{"compound": "V2Nb2BaO11", "space_group": "R-3m", "method": "G₀W₀@r2SCAN (with r2SCAN's spin-orbit coupling added)", "calculated spin-orbit-corrected G0W0 minimum direct gap [eV]": 3.87, "lowest direct bandgap relative to the fundamental bandgap (one-shot GW with spin-orbit interaction) [eV]": 0.00}
{"compound": "yavapaiite-type SrGeP2O8", "space_group": "C2/m", "method": "G₀W₀@r2SCAN (with r2SCAN's spin-orbit coupling added)", "calculated spin-orbit-corrected G0W0 minimum direct gap [eV]": 8.18, "lowest direct bandgap relative to the fundamental bandgap (one-shot GW with spin-orbit interaction) [eV]": 0.20}